We ran DFT-PBEsol on Mg₂ZnHgSi₄As₈ in Pm, no. 6 and found that its unit cell volume is 372.2 Å³, its number of formula units Z is 1 and its volume per atom is 23.26 Å³.

We ran r2SCAN+rVV10 on K₄TlAt₅ in I4/mmm, no. 139 and found that its cell volume (20 atoms) is 915.0 Å³.